Calculated properties

Pt2Ag3Au3 [Immm] | r²SCAN | states at Fermi level with spin-orbit coupling 0.41 per eV per atom
In4Bi [P-3m1], +0.8% uniaxial strain along [1-100] | r²SCAN | lattice constant a 3.482 Å | lattice constant c 13.37 Å | density 7.961 g/cm³ | mean distance to the nearest neighbour 3.311 Å | shortest distance from In to its first shell of neighbours 3.281 Å | longest distance from In to its first shell of neighbours 3.482 Å